Calculated properties

Crystal  Space group  System  Method  Remark  Result
Ta3Nb2W4  No. 12  -  DFT-r2SCAN  -  reflectance at 450 nm 52 %; reflectance at 550 nm 55 %; reflectance at 633 nm 57 %; reflectance at 650 nm 57 %
ScAgSn  No. 186  -  DFT-r2SCAN  -  zz component of the Sn electric-field-gradient tensor in its principal axis system 6.06 ×10²¹ V/m²; Sn quadrupolar asymmetry parameter η_Q 0.00
monoclinic zirconia  No. 14  strontium substituting for zirconium  DFT-HSE06  the host may rearrange around Sr_Zr(+2); the host may rearrange around Sr_Zr(0)  (+2/0) defect level above the top of the valence band 0.35 eV; (+2/0) defect level below the bottom of the conduction band 4.86 eV
La2RhPdAu  P21/m  -  DFT-r2SCAN  -  small-sphere absorption in water over the 400–700 nm range 15 μm²/μm³; small-sphere absorption in water over the 700–1350 nm range 6.5 μm²/μm³